Simulation summary

Formula, Symmetry, Theory, Remark, Result
Ga4BiAs3, #215, GFN1-xTB (tight binding), -, unit-cell volume 218.6 Å³; number of formula units Z 1; volume per atom 27.32 Å³
AlB3N2P2, #25, r2SCAN+rVV10, -, volume of the conventional unit cell (8 atoms) 105.4 Å³
Hf2MoIn, #123, DFT (r2SCAN), -, volume of the conventional unit cell (4 atoms) 79.84 Å³
Cu2ZnI4, #121, hybrid DFT (HSE06), -, volume of the unit cell (14 atoms) 455.7 Å³
SnPt2SSe5, #156, rev-vdW-DF2, -, volume of the conventional unit cell (Z = 1) 198.2 Å³
In3SeS3, #217, DFT (r2SCAN), -, unit cell volume 1303 Å³; number of atoms in the cell 56; volume per atom 23.27 Å³
SmGd3Al4O12, #6, DFT (r2SCAN), -, volume of the conventional unit cell 207.6 Å³; number of atoms in the cell 20
LaScNb2O8, #82, r2SCAN+D3(BJ)-ATM, -, cell volume V 297.8 Å³; number of formula units Z 2
TiTe3, #11, r2SCAN+D3(BJ), -, volume of the conventional unit cell 216.5 Å³; number of formula units Z 2
Al2B2N3Sb, #38, DFT (PBEsol), -, cell volume (16 atoms) 226.7 Å³
TaNiP, #62, DFT (r2SCAN), -, volume of the unit cell 153.0 Å³; number of formula units Z 4
TlTaS3, #62, r2SCAN+rVV10, -, unit cell volume 459.8 Å³; number of formula units Z 4
Mg4P6ON12, #217, DFT (r2SCAN), -, unit cell volume (46 atoms) 529.9 Å³
K2Na2Sr2Hg2BiSbAs2, #6, DFT (r2SCAN), -, unit-cell volume 357.5 Å³; number of atoms in the cell 12; volume per atom 29.79 Å³
Ba2ScHfO6, #225, TM, -, unit-cell volume 584.1 Å³; number of formula units Z 4
orthorhombic VPO4, #63, r2SCAN+U, -, cell volume V 258.2 Å³; number of formula units Z 4
Hf2Zr3MoN6, P-62m, DFT (PBEsol), -, cell volume (12 atoms) 135.4 Å³
Y2Rh2In, #71, PET-OMat-S (machine-learned potential), -, unit cell volume 216.2 Å³; number of formula units Z 2
Na2KBiF6, #225, DFT (PBE), -, conventional cell volume (Z = 4) 875.8 Å³
CoCu2In4, R-3m, hybrid DFT (HSE06), doubtful, "unit-cell volume (hexagonal axes, Z = 3) 402.6 Å³; volume per atom 19.17 Å³"
Ga2Sn2S5, Pna21, OFR2, -, conventional cell volume 836.6 Å³; number of formula units Z 4
Cd2Hg2SeS2Te, #6, Stillinger-Weber (force field), -, unit cell volume (8 atoms) 221.4 Å³; volume per atom 27.67 Å³
Zr2FePd, #123, DFT (r2SCAN), -, unit cell volume (4 atoms) 70.48 Å³; volume per atom 17.62 Å³
Ce2GeSi, P21/m, DFT (r2SCAN), -, volume of the conventional unit cell 200.9 Å³; number of formula units Z 2
sylvanite AgAuTe4, -, r2SCAN+rVV10, -, unit cell volume 340.3 Å³; number of atoms in the cell 12; volume per atom 28.36 Å³
ZrGeO4, #65, rigid-ion Morse (force field), -, cell volume (Z = 2) 132.7 Å³; volume per atom 11.06 Å³
NbO2F, Imma, DFT (r2SCAN), -, unit cell volume (Z = 4) 231.8 Å³; volume per atom 14.49 Å³
Pb4HgS2Se3, R3m, DFT (r2SCAN), -, unit cell volume (hexagonal axes) 1058 Å³; number of formula units Z 3; volume per atom 35.28 Å³
Bi2S3, Pnma, HSE06+D3, -, volume of the unit cell (Z = 4) 472.6 Å³
V5S9, #8, DFT (r2SCAN), -, volume of the unit cell 1002 Å³; number of formula units Z 4
NiCu5Al4, #156, hybrid DFT (HSE06), -, cell volume V (10 atoms) 135.2 Å³
CrZr15O7N17, P1, DFT (r2SCAN), -, unit-cell volume (Z = 1) 516.8 Å³